First-principles data

With r²SCAN+rVV10 with HSE06 band edges, we obtain for a Hg vacancy in ordered Hg$_{0.25}$Cd$_{0.75}$S (P-43m, No. 215) (under the most favorable growth conditions for the defect) (remark: further charges may be stable) a formation energy with the Fermi level at midgap of 2.25 eV.
With G0W0 from r²SCAN+U, we obtain for Li$_4$Ni$_3$FeP$_4$O$_{16}$ (Pm, No. 6) (start: r²SCAN+U) a G0W0 band gap starting from r2SCAN+U of 4.14 eV, a minimum spin-conserving direct band gap (G0W0 on r2SCAN+U) of 4.23 eV, an energy separation between spin-up and spin-down conduction band minima from single-shot GW on r2SCAN+U of 0.08 eV and an energy separation between the spin-up and spin-down VBMs in one-shot GW starting from r2SCAN+U of 2.02 eV.
With r²SCAN, we obtain for Y4Rh3Au (P4/mmm) a cell volume per atom of 20.7 Å³/atom.
With r²SCAN+rVV10, we obtain for hafnium aluminum tantalum oxide glass (Al/(Hf+Al+Ta) = 0.37, Ta/(Hf+Al+Ta) = 0.13) (remark: a learned potential made the glass; this method failed its lab check; its conductivities tend to be low) an AF thermal conductivity at 100 K of 0.379 W/(m K), an AF thermal conductivity at 150 K of 0.545 W/(m K), an AF thermal conductivity at 200 K of 0.677 W/(m K), an AF thermal conductivity at 250 K of 0.777 W/(m K), an AF thermal conductivity at 400 K of 0.946 W/(m K) and an AF thermal conductivity at 500 K of 1.00 W/(m K).
Calculations on Pd7Cu3 (C2/m) with r²SCAN yield an average interband contribution to Im(ε) in the 800–2500 nm range of 46.
Calculations on Ti4CoSi (I422) with PBEsol yield a D(E) averaged from about 0.2 eV below to about 0.2 eV above E$_F$ of 1.331 states/eV per atom, a VRH shear modulus G of 39.29 GPa, an E$_{VRH}$ of 108.4 GPa, an elastic stiffness c11 of 193.3 GPa, an elastic stiffness c12 of 138.2 GPa and an elastic stiffness c13 of 123.3 GPa.
Calculations on the (110) facet of Ga$_2$Te$_5$ (I4/m, No. 87) (terminated by a half layer of Te over Te and Te, from the bulk band edges) with r²SCAN+rVV10 yield a VBM depth below vacuum of 5.24 eV.
With r²SCAN, we obtain for CrN2 (P-6m2) a √⟨u²⟩ per Cartesian component for Cr at 0 K of 0.030 angstrom and a √⟨u²⟩ per Cartesian component for N at 0 K of 0.044 angstrom.
With LDA, we obtain for Sn substituting for Al in AlIr$_7$ (Fm-3m, No. 225) (1/4 substitution) a D(E) averaged from about 0.4 eV below to about 0.4 eV above E$_F$ of 0.845 states/eV per atom.
Calculations on conduction electrons in Cd$_2$MgO$_3$ (P-3m1, No. 164) with HSE06 + SOC yield a maximum PF/τ at room temperature of 1.9 ×10¹⁰ W/(m K² s), a maximum PF/τ at 600 K of 5.4 ×10¹⁰ W/(m K² s) and a maximum PF/τ at 900 K of 9.8 ×10¹⁰ W/(m K² s).
With HSE06, we obtain for interstitial O in K$_2$ZrB$_2$O$_6$ (R-3m, No. 166) a transition level (-2/0) above E$_v$ of 2.48 eV and a transition level (-2/0) below E$_c$ of 2.82 eV.
With r²SCAN, we obtain for the (111) facet of ErBO$_3$ (P-1, No. 2) (remark: 4f levels left out) a VBM depth below vacuum of 6.56 eV.